DFT results

According to r2SCAN meta-GGA, AlBO3 [No. 12] has a cell volume (Z = 4) of 150.2 Å³.
At the r2SCAN meta-GGA level, ilmenite-type MgSnO3 [No. 148] shows a cell volume (hexagonal axes) of 338.6 Å³ and a number of atoms in the cell of 30.
According to PET-OMat-S (machine-learned potential), ordered Sn0.25Ge0.5Si0.25S2 [No. 81] has a cell volume (12 atoms) of 314.1 Å³.
According to MACE-MPA-0 (machine-learned potential), Pt5Ni7 intermetallic [No. 21] has a cell volume (Z = 2) of 316.5 Å³.
According to DFT-LDA, MgZnSbI [P3m1] has a cell volume (Z = 1) of 128.5 Å³ and a volume per atom of 32.13 Å³.
According to GGA-PBE, K2PdC2 (potassium palladium carbide) [No. 164] has a cell volume (Z = 1) of 122.0 Å³ and a volume per atom of 24.40 Å³.
According to r2SCAN meta-GGA, Sr2Ni12As7 (strontium nickel arsenide) [No. 174] has a cell volume (Z = 1) of 296.3 Å³ and a volume per atom of 14.11 Å³.
According to PET-OMat-S (machine-learned potential), SnGe2Si5 [No. 156] has a cell volume of 182.9 Å³ and a number of formula units Z of 1.
At the r²SCAN+rVV10 level, chalcopyrite ZnGeP2 shows a cell volume (16 atoms) of 315.4 Å³.
At the r2SCAN meta-GGA level, monoclinic ZrO2 shows a cell volume of 141.7 Å³ and a number of atoms in the cell of 12.
According to rVV10, Mg3Te2S [No. 8] has a cell volume (24 atoms) of 724.3 Å³.
According to r²SCAN+U, Yb2Ti(BO3)2 [No. 12] has a cell volume (22 atoms) of 239.1 Å³.
According to r2SCAN meta-GGA, Ti2Te3 (titanium telluride) [No. 163] has a cell volume of 507.1 Å³, a number of atoms in the cell of 20 and a volume per atom of 25.35 Å³.
According to GGA-PBEsol, SrZnO2 [Pnma] has a cell volume (Z = 4) of 216.1 Å³.
At the GAM level, Sr2BiF2 (strontium bismuth fluoride) [No. 139] shows a cell volume (10 atoms) of 255.0 Å³.
At the r2SCAN meta-GGA level, Zr3Ta2AlC2 (zirconium tantalum aluminum carbide) [No. 156] shows a cell volume of 132.7 Å³ and a number of formula units Z of 1.
According to HSE06 hybrid DFT, FeCr2O4 (iron chromium oxide) [No. 227] has a cell volume of 586.3 Å³ and a number of formula units Z of 8.
According to HSE06 hybrid DFT, Y3ScO (yttrium scandium oxide) [No. 221] has a cell volume (5 atoms) of 116.5 Å³.
According to HSEsol, LaTaO4 (lanthanum tantalum oxide) [No. 36] has a cell volume of 320.0 Å³, a number of formula units Z of 4 and a volume per atom of 13.33 Å³.
At the BLYP level, Tl2SnPbBr6 [R3] shows a cell volume (hexagonal axes, Z = 3) of 1269 Å³.
At the r²SCAN+U+rVV10 level, Ac2MgO4 (actinium magnesium oxide) [No. 139] shows a cell volume (Z = 2) of 223.3 Å³.
According to HSE06 hybrid DFT, BaSrAsI [No. 160] has a cell volume (hexagonal axes) of 470.5 Å³, a number of atoms in the cell of 12 and a volume per atom of 39.21 Å³.
According to r2SCAN meta-GGA, PbGeTe2 [No. 160] has a cell volume (hexagonal axes) of 375.6 Å³ and a number of atoms in the cell of 12.
At the GGA-PBEsol level, Hg4Se3S [Amm2] shows a cell volume (16 atoms) of 471.1 Å³.
According to r2SCAN meta-GGA, Au3PtGa4 intermetallic [No. 123] has a cell volume of 133.1 Å³ and a number of formula units Z of 1.
At the r²SCAN+rVV10 level, HgCP2 [No. 14] shows a cell volume of 361.4 Å³, a number of atoms in the cell of 16 and a volume per atom of 22.59 Å³.
According to r2SCAN meta-GGA, hcp Sc [No. 194] has a cell volume of 49.81 Å³, a number of atoms in the cell of 2 and a volume per atom of 24.91 Å³.
At the GGA-PBEsol level, ordered GaP0.5As0.375Sb0.125 [No. 156] shows a cell volume (16 atoms) of 352.5 Å³ and a volume per atom of 22.03 Å³.
At the r2SCAN meta-GGA level, Nb3C2 (niobium carbide) [No. 166] shows a cell volume (hexagonal axes, 15 atoms) of 194.7 Å³.
According to Stillinger-Weber (force field), HgZn3Se4 (mercury zinc selenide) [No. 215] has a cell volume of 191.9 Å³, a number of formula units Z of 1 and a volume per atom of 23.98 Å³.
At the r²SCAN+U level, MnIn(PO4)2 [C2/m] shows a cell volume (Z = 2) of 275.3 Å³ and a volume per atom of 11.47 Å³.
According to rev-vdW-DF2, Ga2AlN3 (gallium aluminum nitride) [No. 36] has a cell volume (Z = 4) of 270.5 Å³.